Within r2SCAN+D3, triclinic OsC$_3$O$_3$I$_3$ [P-1] is found to have a magnetic moment of 0.00 μB per formula unit.

Within r2SCAN+D4, rhombohedral Ga$_4$Ge$_3$SiSe$_4$ [R-3m] is found to have a magnetic moment of 0.00 μB per formula unit.

Within r2SCAN+rVV10, rhombohedral Hf$_2$Te$_3$ [R-3] is found to have a magnetic moment of 0.00 μB per formula unit.

Within PBE, orthorhombic BaLaScO$_4$ [Cmc2$_1$] is found to have a magnetic moment of 0.00 μB per formula unit.

Sn2TaF9 [P213] was studied in r2SCAN+rVV10, where its magnetic moment equals 0.00 μB per formula unit.

tetragonal TiAg$_2$Pt [P4/mmm] was studied in PBEsol (remark: another spin order may be lower), where its magnetic moment equals 1.08 μB per formula unit.

Within r2SCAN+rVV10, trigonal W$_5$Mo [P-3m1] is found to have a magnetic moment of 0.00 μB per formula unit.

Within r2SCAN, monoclinic ZnWSiN$_4$ [Pm] is found to have a magnetic moment of 0.04 μB per formula unit.

V3Ir5 [Cmmm] was studied in r2SCAN, where its magnetic moment equals 0.00 μB per formula unit.

Zr3Ni8Ga5 [Pm-3m] was studied in PBE, where its magnetic moment equals 0.00 μB per formula unit.

monoclinic K$_2$CdP$_2$O$_7$ [C2] was studied in r2SCAN, where its magnetic moment equals 0.00 μB per formula unit.

Within vdW-DF-cx, cubic V$_6$GaSi [Pm-3] is found to have a magnetic moment of 1.26 μB per formula unit.

Within r2SCAN, chantalite (CaAl$_2$SiO$_4$(OH)$_4$) is found to have a magnetic moment of 0.00 μB per formula unit.

monoclinic ScBS$_3$ [P2$_1$] was studied in r2SCANh, where its magnetic moment equals 0.00 μB per formula unit.

cubic Tl$_4$I$_3$Br [Im-3m] was studied in r2SCAN+rVV10, where its magnetic moment equals 0.00 μB per formula unit.

Ca2Fe22O33 [P1] was studied in r2SCAN+U, where its magnetic moment equals 28.00 μB per formula unit.

Within r2SCAN, orthorhombic GdYAl$_2$O$_6$ [Pmn2$_1$] (remark: the magnetic order is undecided) is found to have a magnetic moment of 7.0 μB per formula unit.

rhombohedral Zr$_2$SnO$_2$Se$_4$ [R-3m] was studied in r2SCAN+rVV10, where its magnetic moment equals 0.00 μB per formula unit.

Within optB88-vdW, hexagonal Nb$_2$Fe$_3$Al [P6$_3$/mmc] (remark: other calculations of this phase find no net moment) is found to have a magnetic moment of 4.48 μB per formula unit.

IrZnTl2 [P42/mnm] was studied in r2SCAN, where its magnetic moment equals 0.00 μB per formula unit.

CaFe2P2 [I4/mmm] was studied in PBEsol, where its magnetic moment equals 0.00 μB per formula unit.

Within r2SCAN, tetragonal V$_2$Ir$_3$Ga [P4/mmm] is found to have a magnetic moment of 0.00 μB per formula unit.

tetragonal KZr$_2$N$_3$ [I4/mmm] was studied in r2SCAN, where its magnetic moment equals 0.00 μB per formula unit.

Within r2SCAN, EuOCl [R-3m] is found to have a magnetic moment of 6.0 μB per formula unit.